First-principles data

[DFT (r2SCAN)] MnW5 (Cmmm, orthorhombic): mean Bader basin volume V_Bader of W = 16.2 Å^3, mean Bader basin volume V_Bader of Mn = 11.5 Å^3
[r2SCAN+U] CoF6Na2Tl2 (C2/m, monoclinic): mean Bader basin volume V_Bader of Na = 8.1 Å^3, mean Bader basin volume V_Bader of Tl = 27.3 Å^3, mean Bader basin volume V_Bader of Co = 9.3 Å^3, mean Bader basin volume V_Bader of F = 15.6 Å^3